DFT results

MgZnSn2As4 (I-4), Sn vacancy, site 2d at 0 0.5 0.75, in the growth that favours it most by r2SCAN+rVV10 with HSE06 band edges → ΔH_f (E_F = E_VBM + E_g/2) 1.76 eV
chalcopyrite GeMgSb2, O dopant on a Sb site, at the defect's most favorable μ limit by r2SCAN+rVV10 with HSE06 band edges → ΔH_f (E_F = E_VBM + E_g/2) 2.69 eV
BiSb3Se6 (P21/m), interstitial Se, in the growth that favours it most by r2SCAN+rVV10 with HSE06 band edges (remark: further charges may be stable) → ΔH_f (E_F = E_VBM + E_g/2) 0.80 eV
MgAl2SiN4 (I-42m), Sc on Mg's site, in the growth that favours it most by r2SCAN with HSE06 band edges (remark: further charges may be stable) → ΔH_f (E_F = E_VBM + E_g/2) 0.02 eV